Computed values

r2SCAN, by a search for non-collinear orders gives La7Zr5Os3O28 (space group R-3m) a total magnetization from a noncollinear calculation of 0.00 μB per formula unit.